Calculated properties

Compound & Space group & Method & Result \\
\hline
K$_3$Pb$_2$NpSe$_6$ & C2/m & r²SCAN+rVV10 & partial DOS of Pb 6s states at E$_F$ per eV and Pb atom 0.24; partial DOS of Pb 6p states at E$_F$ per eV and Pb atom 0.024; partial DOS of Np 6d states at E$_F$ per eV and Np atom 0.075; partial DOS of Np 5f states at E$_F$ per eV and Np atom 0.76; partial DOS of Se 4p states at E$_F$ per eV and Se atom 0.37 \\
TiPtZn & Cmcm & r2SCAN & partial DOS of Ti 3d states at E$_F$ per eV and Ti atom 0.89; partial DOS of Pt 5d states at E$_F$ per eV and Pt atom 0.13; partial DOS of Zn 3d states at E$_F$ per eV and Zn atom 0.009 \\
Zr$_4$Bi$_2$AsP & P$\bar{3}$m1 & r2SCAN & partial DOS of Zr 4d states at E$_F$ per eV and Zr atom 0.49; partial DOS of Bi 6s states at E$_F$ per eV and Bi atom 0.006; partial DOS of Bi 6p states at E$_F$ per eV and Bi atom 0.049; partial DOS of As 4s states at E$_F$ per eV and As atom 0.00; partial DOS of As 4p states at E$_F$ per eV and As atom 0.022; partial DOS of P 3p states at E$_F$ per eV and P atom 0.022 \\
Y$_2$AuZn$_3$ & Fmmm & r2SCAN & partial DOS of Y 4d states at E$_F$ per eV and Y atom 1.02; partial DOS of Au 5d states at E$_F$ per eV and Au atom 0.066; partial DOS of Zn 3d states at E$_F$ per eV and Zn atom 0.010 \\
Ag2HgS2SnTe2 & Fmm2 & r²SCAN+rVV10 & partial DOS of S 3p states at E$_F$ per eV and S atom 0.003 \\
Ba$_4$Ag$_3$Te & Pm & r2SCAN & partial DOS of Ba 5d states at E$_F$ per eV and Ba atom 0.84; partial DOS of Ag 4d states at E$_F$ per eV and Ag atom 0.024; partial DOS of Te 5s states at E$_F$ per eV and Te atom 0.028; partial DOS of Te 5p states at E$_F$ per eV and Te atom 0.15 \\
La$_3$Ag$_3$Al & C2/m & r2SCAN & partial DOS of La 5d states at E$_F$ per eV and La atom 1.34; partial DOS of La 4f states at E$_F$ per eV and La atom 0.13; partial DOS of Ag 4d states at E$_F$ per eV and Ag atom 0.065; partial DOS of Al 3p states at E$_F$ per eV and Al atom 1.07 \\
Ru$_2$Sn$_3$ & Pcca & r2SCAN & partial DOS of Ru 4d states at E$_F$ per eV and Ru atom 0.070; partial DOS of Sn 5s states at E$_F$ per eV and Sn atom 0.003; partial DOS of Sn 5p states at E$_F$ per eV and Sn atom 0.010 \\
Sc$_3$Ru$_2$In$_3$ & P$\bar{6}$2m & r2SCAN & partial DOS of Sc 3d states at E$_F$ per eV and Sc atom 0.66; partial DOS of Ru 4d states at E$_F$ per eV and Ru atom 0.80; partial DOS of In 5s states at E$_F$ per eV and In atom 0.039; partial DOS of In 5p states at E$_F$ per eV and In atom 0.51 \\
Pd$_8$In$_2$As & P4/mmm & r2SCAN & partial DOS of Pd 4d states at E$_F$ per eV and Pd atom 0.17; partial DOS of In 5s states at E$_F$ per eV and In atom 0.13; partial DOS of In 5p states at E$_F$ per eV and In atom 0.14; partial DOS of As 4s states at E$_F$ per eV and As atom 0.021; partial DOS of As 4p states at E$_F$ per eV and As atom 0.28 \\
Cu$_2$PtSi & Imm2 & r2SCAN & partial DOS of Cu 3d states at E$_F$ per eV and Cu atom 0.16; partial DOS of Pt 5d states at E$_F$ per eV and Pt atom 0.35; partial DOS of Si 3p states at E$_F$ per eV and Si atom 0.46 \\
Pd$_6$AgAu & C2/m & r2SCAN & partial DOS of Pd 4d states at E$_F$ per eV and Pd atom 1.28; partial DOS of Ag 4d states at E$_F$ per eV and Ag atom 0.11; partial DOS of Au 5d states at E$_F$ per eV and Au atom 0.27 \\